First-principles data

At the PET-OMat-S (machine-learned potential) level, PbHfO3 (R3c) shows a volume of the conventional unit cell (hexagonal axes) of 432.2 Å³, a number of atoms in the cell of 30 and a volume per atom of 14.41 Å³. According to MACE-MPA-0 (machine-learned potential), ordered GeTe0.25S0.75 (No. 221) has a volume of the conventional unit cell of 176.5 Å³ and a number of atoms in the cell of 8. At the GGA-PBEsol level, Li7Mg (No. 229) shows a volume of the conventional unit cell of 320.1 Å³ and a number of formula units Z of 2. At the r²SCAN level, TiMo2Al2 (No. 127) shows a volume of the conventional unit cell (Z = 2) of 154.6 Å³. At the GGA-PBEsol level, normal spinel magnesium orthostannate (No. 227) shows a volume of the conventional unit cell (56 atoms) of 632.1 Å³. At the r²SCAN+D3(BJ) level, RbLaSe2 (No. 166) shows a volume of the conventional unit cell (hexagonal axes) of 403.6 Å³ and a number of atoms in the cell of 12. According to GFN1-xTB (tight binding), W2SSe3 (C2/m) has a volume of the conventional unit cell of 441.1 Å³ and a number of atoms in the cell of 24. According to r²SCAN+rVV10, Cs2BeH4 (C2/m) has a volume of the conventional unit cell (Z = 4) of 537.6 Å³ and a volume per atom of 19.20 Å³. According to MACE-MPA-0 (machine-learned potential), Hf5Cu (P4/mmm) has a volume of the conventional unit cell (Z = 1) of 123.2 Å³ and a volume per atom of 20.53 Å³. According to r²SCAN, MgTi3C2N2 (No. 166) has a volume of the conventional unit cell (hexagonal axes) of 239.0 Å³ and a number of atoms in the cell of 24. According to GGA-PBE, scheelite-type potassium tetraoxotechnetate(VII) has a volume of the conventional unit cell (24 atoms) of 438.5 Å³. According to r²SCAN, PdIn (No. 191) has a volume of the conventional unit cell (6 atoms) of 121.8 Å³. At the r²SCAN level, CsNbO(SO4)2 (No. 62) shows a volume of the conventional unit cell of 830.4 Å³ and a number of formula units Z of 4. At the MACE-MPA-0 (machine-learned potential) level, YCoNi3Sn6 (No. 8) shows a volume of the conventional unit cell (Z = 2) of 430.7 Å³. At the GGA-PBEsol level, CrCo2Ge Heusler alloy shows a volume of the conventional unit cell (16 atoms) of 181.1 Å³. At the BEEF-vdW level, CaPd2AgZn2 (No. 164) shows a volume of the conventional unit cell of 115.5 Å³ and a number of formula units Z of 1. At the r²SCAN level, ordered In0.5Al0.5As (No. 156) shows a volume of the conventional unit cell (4 atoms) of 102.2 Å³. According to r²SCAN, FeIr3Ni2Si3 (P3m1) has a volume of the conventional unit cell (9 atoms) of 124.0 Å³. According to r²SCAN+rVV10, Li2CrCl6 (No. 162) has a volume of the conventional unit cell (9 atoms) of 172.2 Å³. According to PET-OMat-S (machine-learned potential), iron sesquioxide (Fe2O3) (No. 167) has a volume of the conventional unit cell (hexagonal axes) of 318.8 Å³ and a number of atoms in the cell of 30. At the PET-OMat-S (machine-learned potential) level, Hg5CdS3Se3 (P3m1) shows a volume of the conventional unit cell of 345.1 Å³, a number of formula units Z of 1 and a volume per atom of 28.76 Å³. At the r²SCAN+D3(BJ) level, V3SSe5 (No. 8) shows a volume of the conventional unit cell (Z = 2) of 357.3 Å³. At the SevenNet-0 (machine-learned potential) level, Cd2MgZn3Te6 (No. 1) shows a volume of the conventional unit cell (Z = 1) of 389.5 Å³. At the vdW-DF-C09 level, Sc3Pd2Zn3Ga (No. 174) shows a volume of the conventional unit cell of 150.8 Å³, a number of formula units Z of 1 and a volume per atom of 16.76 Å³. According to HSE06, WNi3MgZn (No. 139) has a volume of the conventional unit cell of 304.4 Å³, a number of atoms in the cell of 24 and a volume per atom of 12.68 Å³. At the rev-vdW-DF2 level, PbClI (No. 12) shows a volume of the conventional unit cell of 445.5 Å³, a number of atoms in the cell of 12 and a volume per atom of 37.12 Å³. According to r²SCAN+rVV10, BaBe2P2 (No. 139) has a volume of the conventional unit cell of 179.7 Å³ and a number of formula units Z of 2. According to r²SCAN-L, SnSiO4 (Cmmm) has a volume of the conventional unit cell of 119.4 Å³, a number of formula units Z of 2 and a volume per atom of 9.948 Å³. According to GGA-PBEsol, magnesia (MgO) has a volume of the conventional unit cell of 74.67 Å³, a number of atoms in the cell of 8 and a volume per atom of 9.333 Å³. According to r²SCAN+rVV10, Rb2SiTe3 (C2/m) has a volume of the conventional unit cell (Z = 4) of 964.6 Å³. At the r²SCAN level, NaCu2N (No. 123) shows a volume of the conventional unit cell of 67.25 Å³ and a number of formula units Z of 1. At the r²SCAN level, LiCdInO3 (No. 11) shows a volume of the conventional unit cell (Z = 2) of 144.0 Å³.